First-principles data

formula, symmetry, method, remark, ratio of bulk to shear moduli (K/G), longitudinal acoustic velocity [km/s], transverse sound velocity [km/s], average sound velocity [km/s], Debye characteristic temperature [K], minimal lattice thermal conductivity (k_min) [W/(m·K)]
GaNaO2, "Pna2_1, No. 33", DFT-r2SCAN, -, 2.38, 5.70, 2.96, 3.31, 418, 1.2
La2AgAl6Si4, R-3m, DFT-r2SCAN, "metallic, and in good metals electrons carry most of the heat", 1.76, 5.99, 3.41, 3.79, 409, 0.94
CoPtN, R-3m, DFT-r2SCAN, "metallic, and in good metals electrons carry most of the heat", 2.20, 5.61, 2.98, 3.33, 450, 1.3
cobaltaustinite (CaCoAsO5H), -, r2SCAN+U, -, 2.00, 6.23, 3.41, 3.80, 508, 1.5
Zn4ScBa3, "P4/mmm, No. 123", DFT-r2SCAN, "metallic, and in good metals electrons carry most of the heat", 1.64, 3.29, 1.91, 2.11, 205, 0.42
Li3Gd(BO3)2, P21/c, DFT-r2SCAN, -, 1.99, 6.06, 3.32, 3.70, 505, 1.5
PdMg3Sc3Ge2, "P-62m, No. 189", DFT-r2SCAN, "metallic, and in good metals electrons carry most of the heat", 1.50, 5.97, 3.55, 3.93, 437, 1.0
NbVRhPt, Pmmm, DFT-r2SCAN, "metallic, and in good metals electrons carry most of the heat", 2.00, 5.54, 3.04, 3.39, 409, 1.1
IrRhLaGe2, "P4/nmm, No. 129", DFT-r2SCAN, "metallic, and in good metals electrons carry most of the heat", 2.99, 4.60, 2.21, 2.49, 279, 0.71
SrMgO2, Pnma, DFT-r2SCAN, -, 1.42, 5.45, 3.28, 3.63, 450, 1.2
SrB2Se4, "P2_1/c, No. 14", DFT-r2SCAN, -, 1.91, 3.95, 2.20, 2.45, 258, 0.58
MgAl2VO6, P1, r2SCAN+U, -, 1.83, 9.58, 5.38, 5.99, 852, 2.6
Ba3Ga2, Cmmm, DFT-r2SCAN, "metallic, and in good metals electrons carry most of the heat", 1.92, 2.57, 1.42, 1.59, 138, 0.26
Ga2ZnTi9, "P4/mmm, No. 123", DFT-r2SCAN, "metallic, and in good metals electrons carry most of the heat", 1.76, 6.02, 3.42, 3.80, 448, 1.1
Al2ScLa3O9, "P-3m1, No. 164", DFT-r2SCAN, -, 1.63, 7.47, 4.34, 4.81, 633, 1.8
Au8Sc, "I4/mmm, No. 139", DFT-r2SCAN, "metallic, and in good metals electrons carry most of the heat", 8.16, 3.14, 1.02, 1.16, 132, 0.42